Computed values

With r2SCAN+rVV10 with HSE06 band edges, we obtain for a Zn2V2O7 (021)/InGaSb2 (100) [zincblende (110)] stack a VBO (Zn2V2O7 relative to InGaSb2) of -3.41 eV and a CBO (Zn2V2O7 relative to InGaSb2) of -0.0685 eV. Calculations on a cubic CdS (110)/CdGeAs2 (110) stack with r2SCAN+rVV10 (remark: not checked against measurements) yield a VBO (CdS relative to CdGeAs2) of -1.20 eV and a CBO (CdS relative to CdGeAs2) of 0.20 eV. With r2SCAN+rVV10 with HSE06 band edges, we obtain for a hexagonal MoTe2 (0001)/Ag2BaGeS4 (110) stack a VBO (MoTe2 relative to Ag2BaGeS4) of -0.680 eV and a CBO (MoTe2 relative to Ag2BaGeS4) of -1.10 eV. With r2SCAN+rVV10 with HSE06 band edges, we obtain for a MgGeP2 (100)/BaTe (100) stack a VBO (MgGeP2 relative to BaTe) of 0.70 eV and a CBO (MgGeP2 relative to BaTe) of 0.75 eV. With r2SCAN+rVV10 with HSE06 band edges, we obtain for a Ba3Nb2O8 (0001)/CdCl2 (0001) stack a VBO (Ba3Nb2O8 relative to CdCl2) of 3.29 eV and a CBO (Ba3Nb2O8 relative to CdCl2) of 4.62 eV. Calculations on an InGaP2 (100) [zincblende (110)]/ZnSnAs2 (110) stack with r2SCAN+rVV10 with dielectric-dependent hybrid r2SCAN band edges (remark: not checked against measurements) yield a VBO (InGaP2 relative to ZnSnAs2) of -0.53 eV and a CBO (InGaP2 relative to ZnSnAs2) of 0.74 eV. With r2SCAN+rVV10 with HSE06 band edges, we obtain for a ZnAl2Se4 (100)/InN (10-10) stack a VBO (ZnAl2Se4 relative to InN) of -0.24 eV and a CBO (ZnAl2Se4 relative to InN) of 2.31 eV. With r2SCAN+rVV10 with HSE06 band edges, we obtain for a CaS (100)/Ca3WO6 (001) stack a VBO (CaS relative to Ca3WO6) of 2.04 eV and a CBO (CaS relative to Ca3WO6) of 0.814 eV.